Simulation summary

BEEF-vdW, on RPBE's structures run on LiPd3 (Pm-3m), (111) surface finished: H adsorption energy (BEEF-vdW) = -0.33 eV, S adsorption energy (BEEF-vdW) = -1.60 eV, E_ads(H) − E_ads(S) (BEEF-vdW) = 1.27 eV